First-principles data

Al3V4Y2N3 (No. 15) / DFT (r2SCAN) / E_coh 5.37 eV atom⁻¹ / D(E_F) 0.45 per eV per atom / unenhanced Sommerfeld coefficient γ 12.6 mJ/(mol K²) / crystal density 5.02 g/cc
SnIn2Mg (No. 65) / DFT (r2SCAN) / E_coh 2.45 eV atom⁻¹ / D(E_F) 0.39 per eV per atom / unenhanced Sommerfeld coefficient γ 3.72 mJ/(mol K²) / crystal density 6.21 g/cc / ΔE_f with SOC -0.008 eV atom⁻¹
Bi7Sb5 (No. 8) / r²SCAN+rVV10 / E_coh 2.66 eV atom⁻¹ / D(E_F) 0.016 per eV per atom / unenhanced Sommerfeld coefficient γ 0.5 mJ/(mol K²) / crystal density 8.53 g/cc / ΔE_f with SOC 0.020 eV atom⁻¹
hcp indium (In) / DFT (r2SCAN) / E_coh 2.39 eV atom⁻¹ / D(E_F) 0.44 per eV per atom / unenhanced Sommerfeld coefficient γ 1.04 mJ/(mol K²) / crystal density 7.21 g/cc; vs experiment: In (I4/mmm): cohesive energy 2.49 eV per atom (heat of sublimation), Sommerfeld coefficient 1.672 mJ/(mol K²); In (distorted ccp, I4/mmm): density 7.31 g/cm³
Ga2In7 (No. 162) / DFT (r2SCAN) / E_coh 2.44 eV atom⁻¹ / D(E_F) 0.40 per eV per atom / unenhanced Sommerfeld coefficient γ 8.37 mJ/(mol K²) / crystal density 6.73 g/cc
Nb3Mn8Ru (P3m1) / DFT (r2SCAN) / E_coh 4.33 eV atom⁻¹ / D(E_F) 0.58 per eV per atom / unenhanced Sommerfeld coefficient γ 16.4 mJ/(mol K²) / crystal density 7.92 g/cc
TiPo (No. 194) / DFT (r2SCAN) / E_coh 3.81 eV atom⁻¹ / D(E_F) 0.69 per eV per atom / unenhanced Sommerfeld coefficient γ 3.28 mJ/(mol K²) / crystal density 8.14 g/cc / ΔE_f with SOC -0.273 eV atom⁻¹
Np2MnK3Te6 (No. 12) / r²SCAN+rVV10 / E_coh 3.78 eV atom⁻¹ / D(E_F) 0.23 per eV per atom / unenhanced Sommerfeld coefficient γ 6.5 mJ/(mol K²) / crystal density 5.62 g/cc / ΔE_f with SOC -1.167 eV atom⁻¹
Sr2Ni3N2 (Cmce) / DFT (r2SCAN) / E_coh 4.41 eV atom⁻¹ / D(E_F) 0.37 per eV per atom / unenhanced Sommerfeld coefficient γ 6.16 mJ/(mol K²) / crystal density 5.19 g/cc
AlMn6Ge (No. 123) / DFT (r2SCAN) / E_coh 3.52 eV atom⁻¹ / D(E_F) 0.49 per eV per atom / unenhanced Sommerfeld coefficient γ 9.20 mJ/(mol K²) / crystal density 6.39 g/cc
Np2Rh3Pt3 (Pmmm) / DFT (r2SCAN) / E_coh 6.01 eV atom⁻¹ / D(E_F) 1.02 per eV per atom / unenhanced Sommerfeld coefficient γ 19.20 mJ/(mol K²) / crystal density 16.7 g/cc / ΔE_f with SOC -0.753 eV atom⁻¹
IrRhCo14 (No. 123) / DFT (r2SCAN) / E_coh 4.91 eV atom⁻¹ / D(E_F) 0.71 per eV per atom / unenhanced Sommerfeld coefficient γ 26.7 mJ/(mol K²) / crystal density 10.19 g/cc / ΔE_f with SOC 0.010 eV atom⁻¹
V3MnAl2 (P4mm) / DFT (r2SCAN) / E_coh 4.36 eV atom⁻¹ / D(E_F) 0.37 per eV per atom / unenhanced Sommerfeld coefficient γ 5.28 mJ/(mol K²) / crystal density 5.08 g/cc
Al5V4 (No. 12) / DFT (r2SCAN) / E_coh 4.35 eV atom⁻¹ / D(E_F) 0.38 per eV per atom / unenhanced Sommerfeld coefficient γ 8.01 mJ/(mol K²) / crystal density 4.24 g/cc
Mn2NbTa (No. 123) / DFT (r2SCAN) / E_coh 5.26 eV atom⁻¹ / D(E_F) 0.25 per eV per atom / unenhanced Sommerfeld coefficient γ 2.40 mJ/(mol K²) / crystal density 11.25 g/cc / ΔE_f with SOC -0.061 eV atom⁻¹
Cd4Pd13Ce6 (No. 229) / DFT (r2SCAN) / E_coh 4.28 eV atom⁻¹ / D(E_F) 0.41 per eV per atom / unenhanced Sommerfeld coefficient γ 22.1 mJ/(mol K²) / crystal density 9.36 g/cc